Simulation summary

Formula  Symmetry  Case  Theory  Median phonon mean free path for heat conduction [nm]  Median group velocity of heat-carrying phonons [km s⁻¹]  Median phonon lifetime (heat-carrying modes) [ps]
cubic RuTeSe  P2₁3, No. 198  T = 600 K  r²SCAN  31  2.8  11
tetragonal ordered BeSn₀.₅Ge₀.₅As₂  I4̄, No. 82  T = 300 K  r²SCAN  290  2.6  92
tetragonal TiPd₄Al₅  P4/mmm, No. 123  T = 600 K  r²SCAN  3.8  2.0  2.3
orthorhombic AgMg₂F₅  Cmcm, No. 63  T = 300 K  r²SCAN  15  2.3  6.6
tetragonal GaAsO₄ (gallium arsenate)  I4₁md, No. 109  T = 600 K  r²SCAN  13  4.1  2.8
orthorhombic MgB₁₂C₂  Imma, No. 74  T = 600 K  r²SCAN  24  6.9  4.0
diamond (carbon)  -  T = 300 K  r²SCAN  630  11  50
rhombohedral Bi2Te3  R-3m  at 300 K  r2SCAN+rVV10  24  1.2  19
orthorhombic LaCrSe₃  Pnma, No. 62  T = 300 K  r²SCAN  19  2.2  8.6
hexagonal CsDyS₂  P6₃/mmc, No. 194  T = 300 K  r2SCAN+rVV10  27  2.0  15
CaMg30VO32  P4/mmm  at 600 K  r2SCAN+U  73  6.1  12
Ba2LaAsO6  Fm-3m  at 300 K  r²SCAN  7.3  2.6  4.0
monoclinic TeSe₅  C2, No. 5  T = 300 K  r2SCAN+rVV10  14  1.7  8.0
monoclinic Zn₂AlAsO₆  C2/c, No. 15  T = 600 K  r²SCAN  50  3.7  9.4
8H hexagonal perovskite Ba₂CrTaO₆  -  T = 300 K  r2SCAN+U  60  3.1  17
BiScTeO6  P-31c  at 600 K  r²SCAN  4.9  2.2  2.6
MnP-type NiSi  Pnma  at 600 K  r²SCAN  15  3.8  3.3
triclinic NiCo₅O₁₂  P1̄, No. 2  T = 300 K  r2SCAN+U+rVV10  110  5.2  19
monoclinic MgGaAlTe₂Se₂  C2, No. 5  T = 600 K  r2SCAN+rVV10  41  2.0  18
SrCr2SnO6  R3  at 600 K  r2SCAN+U  51  3.6  11
monoclinic KNd₂NbO₆  C2/m, No. 12  T = 300 K  r²SCAN  39  2.8  12
rhombohedral ZnAlPSe  R3m, No. 160  T = 300 K  r²SCAN  140  2.9  53
Ca3RhO6  R-3  at 600 K  r²SCAN  24  3.2  6.5
zinc-blende ZnPo  -  T = 300 K  r2SCAN+rVV10  230  1.6  150
tetragonal AgAlGeSe₄  I4̄, No. 82  T = 300 K  r2SCAN+rVV10  57  1.8  29
elpasolite Rb₂NaGaF₆  -  T = 300 K  r²SCAN  27  2.3  11
Rb2Zn3O4  C2/c  at 300 K  r²SCAN  24  2.1  11
orthorhombic BiSeI (bismuth selenoiodide)  Pnma, No. 62  T = 300 K  r2SCAN+rVV10  11  1.1  9.5
orthorhombic BaAlSi₄O₃N₅  Cmc2₁, No. 36  T = 600 K  r²SCAN  1.5  2.3  0.68
BaMn2V2O8  I41/acd  at 300 K  r2SCAN+U  14  2.2  6.1
half-Heusler ScPtBi  -  T = 600 K  r²SCAN  41  1.9  24
Ca5SeS4  C2/m  at 600 K  r²SCAN  17  3.0  5.5